Simulation summary

Task: estimate the r2SCAN result for Co8N [Fm-3m].
Answer: total spin moment 13.44 μB per formula unit

Task: estimate the r2SCAN result for tetragonal IrTlGe4 (iridium thallium germanide) [I4/mcm].
Answer: total spin moment 0.00 μB per formula unit

Q: What does r2SCAN give for hexagonal BaLaY3Si3O13 [P63]?
A: The total spin moment is 0.00 μB per formula unit.